{"compound": "Co₂FeV", "space_group": "P4/mmm", "method": "r²SCAN", "magnetic polarization J [T]": 0.74, "spin polarization of the density of states at the Fermi level [%]": -93}
{"compound": "Al₂InLa₈", "space_group": "Immm", "method": "r²SCAN", "cell volume per atom [Å³/atom]": 32.0}
{"compound": "CaCd3O4", "space_group": "Cmmm", "method": "r²SCAN", "energy spacing of the two uppermost valence bands [eV]": 0.05}
{"compound": "Sn₂Si₂CGe₃", "space_group": "Amm2", "method": "r²SCAN", "cell volume per atom [Å³/atom]": 21.9}
{"compound": "orthorhombic CaGe₂O₅(100) slab", "system": "terminated by 2 O, with Ca beneath, from the bulk band edges", "method": "HSE", "surface ionization potential [eV]": 8.12}
{"compound": "amorphous silicon lanthanum oxynitride (La/(Si+La) = 0.07, N/(N+O) = 0.63)", "method": "r2SCAN+rVV10", "remark": "a learned potential made the glass", "cv (harmonic, 100 K) [J/g·K]": 0.178, "cv (harmonic, 150 K) [J/g·K]": 0.310, "cv (harmonic, 200 K) [J/g·K]": 0.429, "cv (harmonic, 250 K) [J/g·K]": 0.533, "cv (harmonic, 300 K) [J/g·K]": 0.620, "cv (harmonic, 400 K) [J/g·K]": 0.752}
{"compound": "GaIn₇P₈", "space_group": "F-43m", "system": "Beᵢ defect", "method": "a hydrogen-like model (on r2SCAN+rVV10's band mass)", "remark": "a hydrogen-like estimate", "donor ionization energy [eV]": 0.01, "trap depth of the deepest defect level, relative to the nearest band edge [eV]": 0.04}
{"compound": "Ni3HgAlGa", "space_group": "Pmmm", "system": "+1% biaxial strain in the (001) plane", "method": "r²SCAN", "density of electronic states g(E) within roughly 0.4 eV on either side of the Fermi level [states/eV per atom]": 0.467, "E_strain [meV per atom]": 1.544, "mean in-plane stress σ∥ (positive = tensile) [GPa]": 1.906}
{"compound": "Pb3SnS4", "space_group": "R-3m", "system": "(10-10) surface, 3.6 Å film", "method": "HSE", "computed lowest direct band-gap energy E_dir [eV]": 1.405}
{"compound": "cerium ultraphosphate (CeP₅O₁₄)", "space_group": "Pmna", "method": "r2SCAN+U", "magnetic polarization J [T]": 0.044}
{"compound": "non-crystalline Hf₀.₆Y₀.₂₂Al₀.₁₈O₁.₃₀₉N₀.₃₂₇", "method": "r2SCAN+rVV10", "remark": "a learned potential made the glass", "cv (harmonic, 100 K) [J/g·K]": 0.130, "cv (harmonic, 150 K) [J/g·K]": 0.194, "cv (harmonic, 200 K) [J/g·K]": 0.246, "cv (harmonic, 250 K) [J/g·K]": 0.284, "cv (harmonic, 300 K) [J/g·K]": 0.313, "cv (harmonic, 400 K) [J/g·K]": 0.350}
{"compound": "sodium chlorate (NaClO₃)", "space_group": "P2₁3", "method": "r2SCANh", "E_form [eV per atom]": -0.71, "experimental value": "formation enthalpy -365.8 kJ/mol (298 K)"}
{"compound": "MnPb₅S₆", "space_group": "C2/m", "method": "r2SCAN+rVV10", "me* [m0]": 0.25}
{"compound": "Rh₄Sb", "space_group": "I4/m", "method": "r²SCAN", "cell volume per atom [Å³/atom]": 14.8}
{"compound": "Ga₇MgCa₂", "space_group": "P-4m2", "method": "r²SCAN", "electric field gradient (EFG) Vzz at calcium nuclei [×10²¹ V/m²]": 0.96, "asymmetry parameter of the electric field gradient at Ca": 0.96, "size of the Ca NMR quadrupolar coupling CQ [MHz]": 0.944, "highest nuclear quadrupole resonance frequency of calcium [MHz]": 0.182, "electric field gradient (EFG) Vzz at magnesium nuclei [×10²¹ V/m²]": -1.34, "asymmetry parameter of the electric field gradient at Mg": 0.00}
{"compound": "Sn₃Zn₂O₈", "space_group": "C2/m", "method": "r2SCAN+D3(BJ)", "E_form [eV per atom]": -1.73}
{"compound": "sapphire (aluminium oxide)", "system": "Mg_Al–N_O pair", "method": "HSE", "total spin moment for q = +3 [μB]": 1, "total spin moment for q = +2 [μB]": 0, "total spin moment for q = +1 [μB]": 1, "total spin moment for q = 0 [μB]": 2, "total spin moment for q = -1 [μB]": 1}
{"compound": "Ga₃AgZr₃", "space_group": "C2/m", "method": "r²SCAN", "remark": "metallic, and in good metals electrons carry most of the heat", "Pugh's ductility index (B/G)": 1.82, "longitudinal elastic wave velocity (vl) [km s⁻¹]": 5.36, "shear-wave speed cs [km s⁻¹]": 3.02, "mean sound speed [km s⁻¹]": 3.36, "Debye temperature TD [K]": 375, "κL,min [W m-1 K-1]": 0.89}
{"compound": "AgCsCl₃", "space_group": "I4/mmm", "system": "n-type carriers", "method": "r2SCAN+SOC", "remark": "The undoped crystal's own electrons and holes change the coefficient by 10 μV/K or more up to 10²¹ per cm³ at 300 K, up to 10²¹ at 600 K and up to 10²¹ at 900 K, and the second set's often at heavier doping and lower temperature too. Those values hang on the overlap, and on giving electrons and holes the same relaxation time. r2SCAN can close a real gap. HSE06 gives these bands no gap", "S (900 K, doping 1e+18 cm⁻³) [uV/K]": -14, "S (900 K, doping 1e+19 cm⁻³) [uV/K]": -14, "S (900 K, doping 1e+20 cm⁻³) [uV/K]": -15, "S (900 K, doping 1e+21 cm⁻³) [uV/K]": -14}
{"compound": "RuIn3", "space_group": "P42/mnm", "system": "(100) surface, 14.0 Å film", "method": "GGA-PBEsol", "surface formation energy [J/m^2]": 1.55}
{"compound": "Ni₅Fe", "space_group": "P4/mmm", "system": "ε_biax = +1% in the (001) plane", "method": "PET-OMat-S (machine-learned potential)", "E_strain [meV per atom]": 1.506, "mean in-plane stress σ∥ (positive = tensile) [GPa]": 2.152}
{"compound": "NiRh5Ga4", "space_group": "P4/mmm", "method": "r²SCAN", "number of 3d electrons per nickel atom in filled states": 8.6, "nickel 3d band centre (filled states only, Fermi level at zero) [eV]": -2.22, "number of 4d electrons per rhodium atom in filled states": 8.4, "rhodium 4d band centre (filled states only, Fermi level at zero) [eV]": -3.05, "number of 4s electrons per gallium atom in filled states": 1.0, "gallium 4s band centre (filled states only, Fermi level at zero) [eV]": -8.13}
{"compound": "SrCaCrP₂O₈", "space_group": "P-1", "method": "r2SCAN+U", "energy above the hull (EAH) [meV per atom]": 34, "mass per unit volume [g/cm³]": 3.73}
{"compound": "MgMnP", "space_group": "P4/nmm", "method": "r²SCAN", "softest optical mode frequency at q = 0 (negative if unstable) [cm^-1]": 192.1}